Calculated properties

Q: What does r2SCAN give for SnGa<sub>3</sub>Mg in Pmmn, #59?
A: The electric field gradient V<sub>zz</sub> at Mg is 0.93 ×10²¹ V/m², the η of the EFG at Mg is 0.61, the size of the Mg NMR quadrupolar coupling C<sub>Q</sub> is 4.47 MHz, the maximum magnesium nuclear quadrupole resonance (NQR) frequency is 1.26 MHz, the electric field gradient V<sub>zz</sub> at Sn is -2.60 ×10²¹ V/m² and the η of the EFG at Sn is 0.08.

Task: estimate the r2SCAN+rVV10 result for GdKTe<sub>4</sub> in P4/nbm, #125.
Answer: electric field gradient V<sub>zz</sub> at K -0.35 ×10²¹ V/m², η of the EFG at K 0.01, size of the K NMR quadrupolar coupling C<sub>Q</sub> 0.517 MHz, maximum potassium nuclear quadrupole resonance (NQR) frequency 0.258 MHz, electric field gradient V<sub>zz</sub> at Gd 3.29 ×10²¹ V/m² and η of the EFG at Gd 0.00

Task: estimate the r2SCAN result for SnNb<sub>6</sub>Sb in Amm2, #38.
Answer: electric field gradient V<sub>zz</sub> at Sn 1.65 ×10²¹ V/m², η of the EFG at Sn 0.72, electric field gradient V<sub>zz</sub> at Sb 3.94 ×10²¹ V/m², η of the EFG at Sb 0.25, size of the Sb NMR quadrupolar coupling C<sub>Q</sub> 51.7 MHz and maximum antimony nuclear quadrupole resonance (NQR) frequency 15.3 MHz

Q: What does r2SCAN+rVV10 give for In<sub>2</sub>BaCs<sub>2</sub>Br<sub>6</sub> in C2/m, #12?
A: The electric field gradient V<sub>zz</sub> at Cs is -2.88 ×10²¹ V/m², the η of the EFG at Cs is 0.65, the size of the Cs NMR quadrupolar coupling C<sub>Q</sub> is 0.238 MHz, the maximum cesium nuclear quadrupole resonance (NQR) frequency is 0.049 MHz, the electric field gradient V<sub>zz</sub> at Ba is -5.58 ×10²¹ V/m² and the η of the EFG at Ba is 0.04.

Q: What does r2SCAN give for Fe2Ni2Cu in C2/m?
A: The electric field gradient V<sub>zz</sub> at Cu is 1.15 ×10²¹ V/m², the η of the EFG at Cu is 0.60, the size of the Cu NMR quadrupolar coupling C<sub>Q</sub> is 6.13 MHz and the maximum copper nuclear quadrupole resonance (NQR) frequency is 3.24 MHz.

Task: estimate the r2SCAN result for AuTcPu<sub>2</sub> in P4/mmm, #123.
Answer: electric field gradient V<sub>zz</sub> at Tc 9.04 ×10²¹ V/m², η of the EFG at Tc 0.00, size of the Tc NMR quadrupolar coupling C<sub>Q</sub> 28.2 MHz and maximum technetium nuclear quadrupole resonance (NQR) frequency 4.70 MHz

Q: What does r2SCAN+rVV10 give for GaLa<sub>3</sub>N in Pm-3m, #221?
A: The electric field gradient V<sub>zz</sub> at La is -28.4 ×10²¹ V/m², the η of the EFG at La is 0.00, the size of the La NMR quadrupolar coupling C<sub>Q</sub> is 142 MHz, the maximum lanthanum nuclear quadrupole resonance (NQR) frequency is 30.3 MHz, the electric field gradient V<sub>zz</sub> at Ga is 0.00 ×10²¹ V/m² and the electric field gradient V<sub>zz</sub> at N is 0.00 ×10²¹ V/m².

Q: What does r2SCAN+rVV10 give for BiY<sub>6</sub>Sb<sub>2</sub>As<sub>3</sub> in C2/m, #12?
A: The electric field gradient V<sub>zz</sub> at Bi is -2.52 ×10²¹ V/m², the η of the EFG at Bi is 0.33, the size of the Bi NMR quadrupolar coupling C<sub>Q</sub> is 25.8 MHz and the maximum bismuth nuclear quadrupole resonance (NQR) frequency is 4.26 MHz.

Q: What does r2SCAN give for SnAgYS<sub>3</sub> in Pnma, #62?
A: The electric field gradient V<sub>zz</sub> at Ag is -16.7 ×10²¹ V/m², the η of the EFG at Ag is 0.19, the electric field gradient V<sub>zz</sub> at Y is 7.57 ×10²¹ V/m², the η of the EFG at Y is 0.75, the electric field gradient V<sub>zz</sub> at Sn is -14.8 ×10²¹ V/m² and the η of the EFG at Sn is 0.36.

Q: What does r2SCAN+rVV10 give for Cs<sub>2</sub>B<sub>12</sub>Br<sub>12</sub> in R-3, #148?
A: The electric field gradient V<sub>zz</sub> at Cs is 6.10 ×10²¹ V/m², the η of the EFG at Cs is 0.00, the size of the Cs NMR quadrupolar coupling C<sub>Q</sub> is 0.506 MHz and the maximum cesium nuclear quadrupole resonance (NQR) frequency is 0.108 MHz.

Task: estimate the r2SCAN result for CsPaMoO6 in Imma.
Answer: electric field gradient V<sub>zz</sub> at Cs 0.54 ×10²¹ V/m², η of the EFG at Cs 0.05, size of the Cs NMR quadrupolar coupling C<sub>Q</sub> 0.045 MHz, maximum cesium nuclear quadrupole resonance (NQR) frequency 0.010 MHz, electric field gradient V<sub>zz</sub> at Pa -6.86 ×10²¹ V/m² and η of the EFG at Pa 0.89

Task: estimate the r2SCAN+U+rVV10 result for RbNaVI6 in P312.
Answer: electric field gradient V<sub>zz</sub> at Rb -0.50 ×10²¹ V/m², η of the EFG at Rb 0.00, size of the Rb NMR quadrupolar coupling C<sub>Q</sub> 1.60 MHz, maximum rubidium nuclear quadrupole resonance (NQR) frequency 0.800 MHz, electric field gradient V<sub>zz</sub> at Na 0.193 ×10²¹ V/m² and η of the EFG at Na 0.00

Q: What does r2SCAN give for SnAg<sub>4</sub>Pd in C2/m, #12?
A: The electric field gradient V<sub>zz</sub> at Pd is 4.03 ×10²¹ V/m², the η of the EFG at Pd is 0.38, the size of the Pd NMR quadrupolar coupling C<sub>Q</sub> is 64.4 MHz, the maximum palladium nuclear quadrupole resonance (NQR) frequency is 18.8 MHz, the electric field gradient V<sub>zz</sub> at Sn is -8.38 ×10²¹ V/m² and the η of the EFG at Sn is 0.09.

Q: What does r2SCAN+rVV10 give for KAtCl4 in I4/mcm?
A: The electric field gradient V<sub>zz</sub> at K is 0.63 ×10²¹ V/m², the η of the EFG at K is 0.00, the size of the K NMR quadrupolar coupling C<sub>Q</sub> is 0.920 MHz, the maximum potassium nuclear quadrupole resonance (NQR) frequency is 0.460 MHz, the electric field gradient V<sub>zz</sub> at At is -418 ×10²¹ V/m² and the η of the EFG at At is 0.00.

Q: What does r2SCAN+rVV10 give for SnCaKCl<sub>5</sub> in C2/c, #15?
A: The electric field gradient V<sub>zz</sub> at K is 1.41 ×10²¹ V/m², the η of the EFG at K is 0.36, the size of the K NMR quadrupolar coupling C<sub>Q</sub> is 2.05 MHz, the maximum potassium nuclear quadrupole resonance (NQR) frequency is 1.05 MHz, the electric field gradient V<sub>zz</sub> at Ca is 1.61 ×10²¹ V/m² and the η of the EFG at Ca is 0.98.

Q: What does r2SCAN+rVV10 give for Ca8Sb5Br in I-4?
A: The electric field gradient V<sub>zz</sub> at Br is -1.14 ×10²¹ V/m², the η of the EFG at Br is 0.00, the size of the Br NMR quadrupolar coupling C<sub>Q</sub> is 8.50 MHz and the maximum bromine nuclear quadrupole resonance (NQR) frequency is 4.25 MHz.